DFT-PBEsol gives HfNbC2 in P4/mmm a unit-cell volume of 46.33 Å³ and a number of atoms in the cell of 4. DFT-PBEsol gives In2Se4Sn in I-4m2 a cell volume V (14 atoms) of 358.7 Å³. DFT-PBEsol gives Pb2Sn2SeTe3 in R3m a cell volume V (hexagonal axes, 24 atoms) of 742.6 Å³. DFT-PBEsol gives bismuth stannate (Bi2Sn2O7) in C2/m a volume of the conventional unit cell (22 atoms) of 381.1 Å³. DFT-PBE predicts that Fe3Ni4Pd4Pt in Pmm2 has a unit cell volume of 158.1 Å³, a number of atoms in the cell of 12 and a volume per atom of 13.18 Å³. DFT (r2SCAN) predicts that Ag2BiIn2 in P4/mbm has a volume of the unit cell (Z = 2) of 234.1 Å³ and a volume per atom of 23.41 Å³. DFT (r2SCAN) gives Zr2Cr4Si5 in Ibam a unit cell volume (Z = 4) of 618.6 Å³ and a volume per atom of 14.06 Å³. r2SCAN-L predicts that HfMgO6Y2 in R-3 has a cell volume (hexagonal axes, 30 atoms) of 372.7 Å³. DFT (r2SCAN) gives Ag3LaPd2 in P6/mmm a cell volume V of 119.1 Å³ and a number of formula units Z of 1. DFT-PBEsol gives indium oxide (In2O3) in P63/mmc a volume of the conventional unit cell (10 atoms) of 134.6 Å³. hybrid DFT (HSE06) predicts that sodium dihydrogen phosphide (NaPH2) in Imm2 has a cell volume V of 125.6 Å³ and a number of formula units Z of 2. r2SCAN+rVV10 predicts that CdBi2O4 in C2/m has a unit cell volume (14 atoms) of 215.3 Å³. DFT (r2SCAN) predicts that Ba3BeN2Se in P4/mmm has a unit cell volume (Z = 1) of 179.6 Å³ and a volume per atom of 25.66 Å³. DFT-PBEsol predicts that Ga2O6ScY in P-3m1 has a cell volume (Z = 1) of 116.3 Å³. DFT (r2SCAN) predicts that ZrPtSn in F-43m has a cell volume V (Z = 4) of 265.3 Å³. DFT-PBEsol predicts that Ba2Cu2MnO2Se2 in I4/mmm has a unit cell volume (Z = 2) of 321.9 Å³.